compound & symmetry & case & functional & remark & result \\
\hline
TeO₂ & P1̄ & p-type carriers & HSE06 + spin-orbit coupling & - & Seebeck coefficient at 300 K (doping 1e+18 per cm³) 706 μV/K; Seebeck coefficient at 300 K (doping 1e+19 per cm³) 507 μV/K; Seebeck coefficient at 300 K (doping 1e+20 per cm³) 309 μV/K; Seebeck coefficient at 300 K (doping 1e+21 per cm³) 119 μV/K \\
Ca₂ZnPN & P2₁/m & p-type carriers & r2SCAN + spin-orbit coupling & - & Seebeck coefficient at 300 K (doping 1e+18 per cm³) 436 μV/K; Seebeck coefficient at 300 K (doping 1e+19 per cm³) 244 μV/K; Seebeck coefficient at 300 K (doping 1e+20 per cm³) 93 μV/K; Seebeck coefficient at 300 K (doping 1e+21 per cm³) 20 μV/K \\
ScGaO₃ & P6₃cm & p-type carriers & r2SCAN + spin-orbit coupling & - & Seebeck coefficient at 300 K (doping 1e+18 per cm³) 774 μV/K; Seebeck coefficient at 300 K (doping 1e+19 per cm³) 575 μV/K; Seebeck coefficient at 300 K (doping 1e+20 per cm³) 378 μV/K; Seebeck coefficient at 300 K (doping 1e+21 per cm³) 187 μV/K \\
SrSnTe₂ & P4/mmm & conduction-band electrons & r2SCAN + spin-orbit coupling & The undoped crystal's own electrons and holes change the coefficient by 10 μV/K or more up to 10¹⁸ per cm³ at 600 K and up to 10¹⁹ at 900 K, and the second set's often at heavier doping and lower temperature too. Those values hang on the gap, and on giving electrons and holes the same relaxation time. r2SCAN usually makes a gap too narrow. HSE06 gives these bands a gap of 0.50 eV & Seebeck coefficient at 300 K (doping 1e+18 per cm³) -259 μV/K; Seebeck coefficient at 300 K (doping 1e+19 per cm³) -122 μV/K; Seebeck coefficient at 300 K (doping 1e+20 per cm³) -72 μV/K \\
Ba₂BiO₄ & P1 & p-type carriers & r2SCAN + spin-orbit coupling & The undoped crystal's own electrons and holes change the coefficient by 10 μV/K or more up to 10¹⁹ per cm³ at 300 K, up to 10²⁰ at 600 K and up to 10²⁰ at 900 K, and the second set's often at heavier doping and lower temperature too. Those values, of which some even have their sign reversed, hang on the gap, and on giving electrons and holes the same relaxation time. r2SCAN usually makes a gap too narrow. HSE06 gives these bands a gap of 0.59 eV & Seebeck coefficient at 300 K (doping 1e+18 per cm³) 118 μV/K; Seebeck coefficient at 300 K (doping 1e+19 per cm³) 333 μV/K; Seebeck coefficient at 300 K (doping 1e+20 per cm³) 153 μV/K; Seebeck coefficient at 300 K (doping 1e+21 per cm³) 21 μV/K \\
Sr₅Mo₂N₇ & P1̄ & conduction-band electrons & r2SCAN + spin-orbit coupling & - & Seebeck coefficient at 300 K (doping 1e+18 per cm³) -588 μV/K; Seebeck coefficient at 300 K (doping 1e+19 per cm³) -391 μV/K; Seebeck coefficient at 300 K (doping 1e+20 per cm³) -206 μV/K; Seebeck coefficient at 300 K (doping 1e+21 per cm³) -61 μV/K \\
Ga2Te3 & Imm2 & electrons & r2SCAN + spin-orbit coupling & The undoped crystal's own electrons and holes change the coefficient by 10 μV/K or more up to 10¹⁸ per cm³ at 600 K and up to 10¹⁹ at 900 K, and the second set's often at heavier doping and lower temperature too. Those values hang on the gap, and on giving electrons and holes the same relaxation time. r2SCAN usually makes a gap too narrow. HSE06 gives these bands a gap of 0.92 eV & Seebeck coefficient at 300 K (doping 1e+18 per cm³) -488 μV/K; Seebeck coefficient at 300 K (doping 1e+19 per cm³) -295 μV/K; Seebeck coefficient at 300 K (doping 1e+20 per cm³) -128 μV/K; Seebeck coefficient at 300 K (doping 1e+21 per cm³) -46 μV/K \\
brannerite-type ZnV₂O₆ & C2/m & p-type carriers & r2SCAN + spin-orbit coupling & - & Seebeck coefficient at 300 K (doping 1e+18 per cm³) 624 μV/K; Seebeck coefficient at 300 K (doping 1e+19 per cm³) 426 μV/K; Seebeck coefficient at 300 K (doping 1e+20 per cm³) 234 μV/K; Seebeck coefficient at 300 K (doping 1e+21 per cm³) 82 μV/K \\
Zn₂MoO₄(TeO₃) & P2₁ & conduction-band electrons & r2SCAN + spin-orbit coupling & - & Seebeck coefficient at 300 K (doping 1e+18 per cm³) -620 μV/K; Seebeck coefficient at 300 K (doping 1e+19 per cm³) -423 μV/K; Seebeck coefficient at 300 K (doping 1e+20 per cm³) -238 μV/K; Seebeck coefficient at 300 K (doping 1e+21 per cm³) -107 μV/K \\
perovskite HoScO₃ & - & conduction-band electrons & HSE06 & - & Seebeck coefficient at 300 K (doping 1e+18 per cm³) -750 μV/K; Seebeck coefficient at 300 K (doping 1e+19 per cm³) -551 μV/K; Seebeck coefficient at 300 K (doping 1e+20 per cm³) -355 μV/K; Seebeck coefficient at 300 K (doping 1e+21 per cm³) -171 μV/K \\
HfSiSe & P4/nmm & conduction-band electrons & HSE06 + spin-orbit coupling & - & Seebeck coefficient at 300 K (doping 1e+18 per cm³) -3 μV/K; Seebeck coefficient at 300 K (doping 1e+19 per cm³) -3 μV/K; Seebeck coefficient at 300 K (doping 1e+20 per cm³) -3 μV/K \\
NdOBr & P4/nmm & p-type carriers & HSE06 & - & Seebeck coefficient at 300 K (doping 1e+18 per cm³) 616 μV/K; Seebeck coefficient at 300 K (doping 1e+19 per cm³) 420 μV/K; Seebeck coefficient at 300 K (doping 1e+20 per cm³) 239 μV/K; Seebeck coefficient at 300 K (doping 1e+21 per cm³) 102 μV/K \\